Simulation summary

La2MoSiO8 in P21/c, at 600 K by DFT (r2SCAN) → lattice thermal conductivity (a) 1.1 W/(m K), lattice thermal conductivity (b) 1.2 W/(m K), lattice thermal conductivity (c) 1.4 W/(m K)
Ag₂ZnC₂O₆ in R3̄, No. 148, T = 300 K by DFT (r2SCAN) → lattice thermal conductivity (a) 1.4 W/(m K), lattice thermal conductivity (b) 1.4 W/(m K), lattice thermal conductivity (c) 0.96 W/(m K)
NaIO₃ in Pnma, No. 62, T = 300 K by DFT (r2SCAN) → lattice thermal conductivity 1.6 W/(m K), isotopically pure lattice thermal conductivity 1.6 W/(m K), lattice thermal conductivity in 100 nm grains 1.4 W/(m K), lattice thermal diffusivity 0.71 mm²/s, isochoric heat capacity 2.24 MJ/(m³ K), heat capacity weighted anharmonic linewidth percent of frequency 3.9
Al₃Li₄Ge₃O₁₂Br in P4̄3n, No. 218, T = 600 K by DFT (r2SCAN) → lattice thermal conductivity 3.4 W/(m K), isotopically pure lattice thermal conductivity 3.4 W/(m K), lattice thermal conductivity in 100 nm grains 2.4 W/(m K), lattice thermal diffusivity 1.3 mm²/s, isochoric heat capacity 2.64 MJ/(m³ K), heat capacity weighted anharmonic linewidth percent of frequency 3.7
scheelite-type LuVO4 in I41/a, at 300 K by DFT (r2SCAN) → lattice thermal conductivity 6.1 W/(m K), isotopically pure lattice thermal conductivity 6.1 W/(m K), lattice thermal conductivity in 100 nm grains 4.3 W/(m K), lattice thermal diffusivity 2.3 mm²/s, isochoric heat capacity 2.71 MJ/(m³ K), heat capacity weighted anharmonic linewidth percent of frequency 1.8; vs expt.: LuVO4 (I41/amd): thermal conductivity 8 W/(m K) (single crystal, along c, undoped, approximate literature average)
Na2CoSe2 in Ibam, at 300 K by DFT (r2SCAN) → lattice thermal conductivity 1.3 W/(m K), isotopically pure lattice thermal conductivity 1.3 W/(m K), lattice thermal conductivity in 100 nm grains 1.0 W/(m K), lattice thermal diffusivity 0.76 mm²/s, isochoric heat capacity 1.73 MJ/(m³ K), heat capacity weighted anharmonic linewidth percent of frequency 4.4
CrGaZnO₄ in Imma, No. 74, T = 300 K by r2SCAN+U → lattice thermal conductivity (a) 27 W/(m K), lattice thermal conductivity (b) 29 W/(m K), lattice thermal conductivity (c) 29 W/(m K)
CuGd₂KSe₄ in Cmcm, No. 63, T = 300 K by r2SCAN+rVV10 → lattice thermal conductivity (a) 3.0 W/(m K), lattice thermal conductivity (b) 1.6 W/(m K), lattice thermal conductivity (c) 1.6 W/(m K)